Simulation summary

KCN (Pnma)
functional: HSE06
unit cell volume: 475.8 Å³
number of formula units Z: 4

Hg2Mg4S3Se3 (P3m1)
functional: HSE06
unit cell volume: 306.5 Å³
number of formula units Z: 1

In2Ga3AlN6 (P3m1)
functional: PBE+D3(BJ)
unit cell volume (Z = 1): 154.2 Å³
volume per atom: 12.85 Å³

Y₂TaNbGe₂ (P-4m2, tetragonal)
functional: r²SCAN
unit cell volume: 127.0 Å³
number of formula units Z: 1

Na₂TiF₆ (P-31m, trigonal)
functional: PET-MAD-S 1.6+D3(BJ) (machine-learned potential)
unit cell volume (Z = 1): 112.3 Å³
volume per atom: 12.48 Å³

Mg₄Zn₁₂Se₁₅S (Cm, monoclinic)
functional: r2SCANh
unit cell volume: 1494 Å³
number of atoms in the cell: 64

zircon-type TiSiO₄
functional: r2SCAN+U
unit cell volume: 232.8 Å³
number of atoms in the cell: 24

L11 CuPt
functional: GGA-PBE
unit cell volume (hexagonal axes): 84.02 Å³
number of atoms in the cell: 6

stannite Cu₂ZnGeSe₄ (I-42m, tetragonal)
functional: optB86b-vdW
unit cell volume: 353.8 Å³
number of atoms in the cell: 16

NdHfN₂ (Fd-3m, cubic)
functional: GGA-PBE
unit cell volume (64 atoms): 899.2 Å³

NaLaTc₂O₆ (Pmn2₁, orthorhombic)
functional: r²SCAN
unit cell volume (20 atoms): 238.4 Å³

Na3Si5B3O16 (P63)
functional: r²SCAN
unit cell volume: 591.3 Å³
number of atoms in the cell: 54

Li₂Nb₃Tc₃Te₆ (P-6, hexagonal)
functional: r2SCAN+rVV10
unit cell volume: 328.6 Å³
number of formula units Z: 1
volume per atom: 23.47 Å³

CaHg₂Sb₂ (I4/mmm, tetragonal)
functional: PET-MAD-S 1.6 (machine-learned potential)
remark: doubtful: it relaxed to a cell whose proportions differ from the given one's by over 8%
unit cell volume: 303.4 Å³
number of atoms in the cell: 10

ScZr₃N (Pm-3m, cubic)
functional: r²SCAN
unit cell volume (5 atoms): 95.30 Å³
volume per atom: 19.06 Å³

Co4PdCu (P-6)
functional: r²SCAN
unit cell volume: 69.91 Å³
number of formula units Z: 1

Ba₂XeO₆ (P-3m1, trigonal)
functional: r2SCAN+rVV10
unit cell volume: 131.4 Å³
number of formula units Z: 1
volume per atom: 14.60 Å³

Sr₃OTe₂ (P-3m1, trigonal)
functional: r²SCAN
unit cell volume: 179.0 Å³
number of atoms in the cell: 6
volume per atom: 29.83 Å³

Mo₂O₄(AsO₄)F (P-42₁m, tetragonal)
functional: HSE06+D3
unit cell volume (24 atoms): 281.3 Å³
volume per atom: 11.72 Å³

Ti₂Sn₂S₅Se₃ (Pm, monoclinic)
functional: r2SCAN+D3(BJ)
unit cell volume: 269.9 Å³
number of formula units Z: 1

Hg₂Cd₃S₅ (R3m, rhombohedral)
functional: PET-OMat-S (machine-learned potential)
unit cell volume (hexagonal axes): 794.5 Å³
number of atoms in the cell: 30

AuCu₃Sn₄ (P-3m1, trigonal)
functional: SevenNet-l3i5 (machine-learned potential)
unit cell volume (8 atoms): 162.8 Å³

BiRuO3 (R3c)
functional: GGA-PBEsol
unit cell volume (hexagonal axes, Z = 6): 353.4 Å³

Zr2Nb3MoN6 (Amm2)
functional: GGA-PBEsol
unit cell volume (24 atoms): 257.5 Å³